Simulation summary

NaInBiH [P63mc] | DFT-LDA | unit cell volume 192.1 Å³ | number of atoms in the cell 8
Au2 Ba2 Se1 Te2 [C2/m, No. 12] | GGA-PBEsol | volume of the conventional unit cell (Z = 2) 480.6 Å³
Ca1 Cu2 Sn1 [P4/mmm, No. 123] | r²SCAN+SOC | volume of the conventional unit cell (Z = 1) 76.08 Å³ | volume per atom 19.02 Å³
Ca2 Na1 O4 Ti1 [Cmmm, No. 65] | r²SCAN | unit cell volume (16 atoms) 198.9 Å³
Co2 Pt1 [Cmcm, No. 63] | MEAM (force field) | unit-cell volume 153.7 Å³ | number of atoms in the cell 12
CsNaOsO4 [I-4] | HISS+SOC | cell volume (Z = 2) 330.2 Å³
Al1 Pt1 Zr2 [Amm2, No. 38] | r²SCAN | conventional cell volume (8 atoms) 155.4 Å³
Ag2 Sn1 Zn2 [P4/mbm, No. 127] | r²SCAN | volume of the conventional unit cell (Z = 2) 181.9 Å³
Br1 Cd1 Cl2 Cs1 [P4/mmm, No. 123] | LAK | unit-cell volume 157.5 Å³ | number of atoms in the cell 5 | volume per atom 31.50 Å³
Cl6 K2 Li1 Ni1 [R-3m, No. 166] | r²SCAN+U | volume of the unit cell (hexagonal axes) 1404 Å³ | number of formula units Z 6 | volume per atom 23.40 Å³
Ga2 In3 Sb5 [I-4m2, No. 119] | r²SCAN+rVV10 | unit-cell volume 642.2 Å³ | number of formula units Z 2 | volume per atom 32.11 Å³
ZrSnS4 [C2/m] | PBE+D3(BJ) | unit-cell volume 268.7 Å³ | number of formula units Z 2
Sc4SeTe2 [R-3m] | GGA-PBEsol | cell volume V (hexagonal axes, Z = 3) 493.7 Å³ | volume per atom 23.51 Å³
Mo5 Ta4 [P-3m1, No. 164] | r²SCAN | unit cell volume 148.7 Å³ | number of formula units Z 1 | volume per atom 16.53 Å³
calcium gallate (CaGa2O4) [Pna21, No. 33] | HSEsol | unit cell volume 714.0 Å³ | number of atoms in the cell 56
Mo5 Nb1 [Cmmm, No. 65] | HSE | volume of the conventional unit cell (12 atoms) 189.1 Å³
Hf1 Se2 Ta1 Te2 [P2/m, No. 10] | r²SCAN+D3(BJ) | volume of the unit cell 156.9 Å³ | number of formula units Z 1 | volume per atom 26.15 Å³
ordered InAs0.25P0.75 [P-43m, No. 215] | HSE06+D3 | unit-cell volume (8 atoms) 203.0 Å³
Y4PTe3 [Pm-3m] | GGA-PBE | unit cell volume (Z = 1) 221.5 Å³
Y4AsN3 [Pm-3m] | vdW-DF2 | unit cell volume 147.6 Å³ | number of formula units Z 1
Ge1 Sn1 V2 [P3m1, No. 156] | GGA-PBE | cell volume V 79.19 Å³ | number of formula units Z 1 | volume per atom 19.80 Å³
copper (Cu) | r²SCAN | conventional cell volume 45.89 Å³ | number of atoms in the cell 4 | volume per atom 11.47 Å³
Mn3 Nb6 O11 [P-3m1, No. 164] | r²SCAN | cell volume V (Z = 1) 243.4 Å³
Ga1 Gd4 S9 Sb1 [Aea2, No. 41] | revPBE+D3 | unit cell volume (120 atoms) 2545 Å³ | volume per atom 21.21 Å³
As2 B3 N1 [Imm2, No. 44] | r²SCAN | unit-cell volume 130.1 Å³ | number of formula units Z 2
indium (In) [P63/mmc, No. 194] | PET-OMat-S (machine-learned potential) | cell volume V (4 atoms) 110.5 Å³
Al3 La5 Ni2 [Cmcm, No. 63] | r²SCAN | unit cell volume (40 atoms) 1027 Å³
Ni1 Rh3 [I4/mmm, No. 139] | r²SCAN | volume of the conventional unit cell (8 atoms) 104.6 Å³
Ni1 Pb2 Pt1 [P-3m1, No. 164] | GGA-PBEsol | unit-cell volume 80.36 Å³ | number of formula units Z 1 | volume per atom 20.09 Å³
Cs3 H4 Mg1 O4 P3 [P21, No. 4] | r²SCAN | unit cell volume (Z = 2) 642.3 Å³
ordered W0.5Mo0.5S1.75Se0.25 [P3m1, No. 156] | rVV10 | unit-cell volume 226.8 Å³ | number of atoms in the cell 12
hexagonal MnPtGa [P63/mmc] | vdW-DF-cx | volume of the conventional unit cell (6 atoms) 87.06 Å³